| Formula | Symmetry | Method | Result |
|---|---|---|---|
| ZrAsSe | Immm | r2SCAN | unit-cell volume (Z = 4) 247.8 Å³ |
| AuBaO$_2$ | C2/m | HSE06 | volume of the unit cell 288.2 Å³; number of atoms in the cell 16 |
| CoY$_3$Zn$_2$ | Pnma | r2SCAN | cell volume (Z = 4) 526.3 Å³; volume per atom 21.93 Å³ |
| Zr2Ti3WC6 | P4/mmm | PBEsol | conventional cell volume 131.1 Å³; number of atoms in the cell 12 |
| AlCdSbSe | R3m | r2SCAN | unit cell volume (hexagonal axes) 348.1 Å³; number of atoms in the cell 12 |
| BaAl2 | Fd-3m | PET-OMAD-S (machine-learned potential) | volume of the conventional unit cell (24 atoms) 594.2 Å³ |
| Ga$_8$MoNb | Pm$\bar{3}$m | r2SCAN | volume of the conventional unit cell (Z = 1) 208.3 Å³ |
| ZnSn2O5 | Cmcm | rigid-ion Morse (force field) | unit cell volume (32 atoms) 412.1 Å³; volume per atom 12.88 Å³ |
| Bi$_2$CdSi | I$\bar{4}$2d | OFR2 | unit-cell volume 527.4 Å³; number of atoms in the cell 16 |
| GaO$_7$ScSi$_2$ | C2 | PBE | conventional cell volume (Z = 2) 245.9 Å³ |
| Nb$_4$Pd$_5$Pt | Amm2 | SevenNet-0 (machine-learned potential) | unit cell volume 329.5 Å³; number of formula units Z 2 |
| Cl$_6$PtTl$_2$ | Fm$\bar{3}$m | PET-OMat-S (machine-learned potential) | cell volume V 1027 Å³; number of atoms in the cell 36 |